Q: What does r²SCAN + spin-orbit coupling give for Tl2BeSiTe4 (space group I-42m)?
A: The SOC-induced valence-band spin splitting is 5 meV, the spin-orbit-induced spin splitting in the conduction band is 9 meV and the conduction-band spin-splitting coefficient α is 0.28 eV Å.

Task: estimate the r²SCAN + spin-orbit coupling result for RbAgZrSeS2 (space group P21/m).
Answer: SOC-induced valence-band spin splitting 0.00 meV, α (VB spin splitting) 0.00 eV Å, spin-orbit-induced spin splitting in the conduction band 0.00 meV and conduction-band spin-splitting coefficient α 0.00 eV Å

Q: What does r²SCAN + spin-orbit coupling give for NaLuP2Se6 (space group P-31c)?
A: The SOC-induced valence-band spin splitting is 0.00 meV, the α (VB spin splitting) is 0.00 eV Å, the spin-orbit-induced spin splitting in the conduction band is 0.00 meV and the conduction-band spin-splitting coefficient α is 0.00 eV Å.

Task: estimate the r²SCAN + spin-orbit coupling result for C16H12N2S4 (space group P-1).
Answer: SOC-induced valence-band spin splitting 0.00 meV, α (VB spin splitting) 0.00 eV Å, spin-orbit-induced spin splitting in the conduction band 0.00 meV and conduction-band spin-splitting coefficient α 0.00 eV Å